Calculated properties

Task: estimate the HSE06 result for GaBP2 (P-4m2) (+1.6% strain along [100], no Poisson relaxation).
Answer: calculated band gap 1.22 eV

Q: What does r²SCAN+rVV10 give for ScY6Te8 (Fm-3m)?
A: The reflectivity at 450 nm is 24 %, the reflectivity at 550 nm is 16 %, the reflectivity at 633 nm is 13 % and the reflectivity at 650 nm is 14 %.

Task: estimate the HSE06 result for aluminum at the silicon position complexed with a carbon-on-silicon antisite defect (Al_Si–C_Si) in 4H-silicon carbide.
Answer: net magnetic moment of the defect with charge 0 1 Bohr magnetons and net magnetic moment of the defect with charge -1 0 Bohr magnetons

Task: estimate the r²SCAN+rVV10 result for BiSc2P (10-10) (P63/mmc).
Answer: work function φ 4.55 eV

Q: What does r2SCAN give for Cu4KS3 (P4/mmm)?
A: The D(E_F) is 0.42 per eV per atom.

Q: What does r2SCAN give for RuBa2F8 (010) (C2/m) (terminated by 2 F over Ba2RuF4)?
A: The F surface-atom displacement along the outward normal, referenced to the slab center is -0.13 Å.

Task: estimate the PBEsol result for MnLiAgAsTe4 (I-4).
Answer: density of states within about 0.2 eV of the Fermi energy 0.199 states/eV per atom, degree of spin polarisation around E_F 57.11 % and maximum local spin moment 3.777 Bohr magnetons

Task: estimate the r2SCAN result for ilmenite sodium bismuthate(V) (calculated at 600 K).
Answer: cubic force at classical thermal amplitudes (% of harmonic) 22, four-phonon percentage of the total scattering rate of heat-carrying phonons 15 and coherence contribution to lattice thermal conductivity in percent 13

Q: What does r²SCAN with HSE06 band edges give for aluminum at the silicon position (Al_Si) in silver metasilicate (P212121) (remark: further charges may be stable)?
A: The E(0/-1) - E_VBM is 0.79 eV and the E_CBM - E(0/-1) is 1.22 eV.

Q: What does optB86b-vdW give for Pt2KSe3 (R-3m)?
A: The volume per atom is 25.2 A^3/atom.

Task: estimate the r2SCAN result for Zn8Cr (I4/mmm).
Answer: D(E_F) 0.25 per eV per atom

Q: What does r²SCAN+rVV10 give for amorphous Hf57W38La5 oxide (remark: a learned potential made the glass)?
A: The minimum thermal conductivity at 300 K (Cahill-Pohl model) is 0.70 W m-1 K-1, the high-temperature limit of the Cahill-Pohl minimum thermal conductivity is 0.75 W m-1 K-1, the P-wave velocity V_P is 3.81 km/s and the transverse speed of sound is 2.05 km/s.

Task: estimate the r²SCAN with HSE06 band edges result for the diamond (001)–Ti3Ir interface (remark: this method failed its lab check).
Answer: n-SBH 3.30 eV and p-SBH 1.99 eV

Task: estimate the r2SCAN result for BeSiSbP (Cc).
Answer: bulk elastic modulus 78 GPa

Task: estimate the r²SCAN+U result for Co11CuO16 (P2/m).
Answer: electron effective mass along b 2.8 m_e, electron effective mass at 6° from [10−1] 10 m_e and electron effective mass at 26° from [101] 18 m_e

Q: What does r2SCAN give for Hf5N4 (I4/m)?
A: The mass density is 13.62 g/cm3, the energy relative to competing phases is 43 meV/atom, the cohesion energy is 7.37 eV atom⁻¹ and the total density of states (TDOS) at E_F is 0.44 per eV per atom.